Simulation summary

Formula; Space group; Theory; Remark; Result
Sc2PO; R-3m; PBEsol; -; cell volume V (hexagonal axes, 12 atoms) 170.7 Å³
LuCu2; Fd-3m; r2SCAN; -; cell volume V (24 atoms) 380.8 Å³
TiSiC2; P3m1; PET-OMAD-S (machine-learned potential); -; "cell volume V 185.8 Å³; number of atoms in the cell 16; volume per atom 11.61 Å³"
Hg3ZnS2Cl4; P63mc; r2SCAN; -; "cell volume V 514.2 Å³; number of formula units Z 2; volume per atom 25.71 Å³"
Cu3In2AlO6; C2/m; PBEsol; -; cell volume V (Z = 2) 297.4 Å³
rubidium lanthanum tungsten oxide (RbLaW2O8); C2/m; r2SCAN+rVV10; -; "cell volume V (Z = 4) 696.0 Å³; volume per atom 14.50 Å³"
magnesium cadmium selenide (MgCd2Se3); P21; PBEsol; doubtful: it relaxed to a cell whose proportions differ from the given one's by over 8%; "cell volume V (Z = 2) 329.4 Å³; volume per atom 27.45 Å³"
silver copper oxide (AgCuO); Cmme; PBE; -; "cell volume V 190.1 Å³; number of formula units Z 4; volume per atom 15.84 Å³"
MgCN2; P63/mmc; PBEsol; -; "cell volume V 86.82 Å³; number of atoms in the cell 8"
Zn6Hg2S6TeSe; Imm2; PBEsol; -; cell volume V (32 atoms) 706.2 Å³
barium copper oxide (BaCu2O2); I41/amd; LDA+U; -; "cell volume V 309.7 Å³; number of atoms in the cell 20"
yttrium sulfide (YS2); P42/mnm; PBEsol; -; cell volume V (6 atoms) 159.2 Å³